First-principles data

At the M06-SX level, MnCuCs$_{2}$I$_{2}$Cl$_{4}$ (Fmmm, no. 69) (remark: another spin order may be lower) shows a magnetic moment of 4.0 μB/formula unit. At the DFT-r2SCAN level, Ir$_{2}$FeMn$_{3}$ (Amm2, no. 38) shows a magnetic moment of 0.43 μB/formula unit.